Simulation summary

Calculations on tetragonal MnTl3Cl5 [I4/mcm, No. 140] with r2SCAN+U+rVV10 shifted to the HSE06 gap yield an onset of direct absorption at 1 per μm of 3.93 eV, a calculated onset above band gap of 0.02 eV, an onset of direct absorption at 10 per μm of 4.63 eV, a direct absorption at 589 nm of 0.00 per μm and an efficiency of an ideal solar cell 0.5 μm thick by direct absorption of 0.1 %.
With r2SCAN shifted to the HSE06 gap + spin-orbit coupling, we obtain for orthorhombic BiLaGeO5 [Pbca, No. 61] an onset of direct absorption at 1 per μm of 4.69 eV, a calculated onset above band gap of 0.19 eV, an onset of direct absorption at 10 per μm of 4.86 eV, a direct absorption at 589 nm of 0.00 per μm and an efficiency of an ideal solar cell 0.5 μm thick by direct absorption of 0.0 %.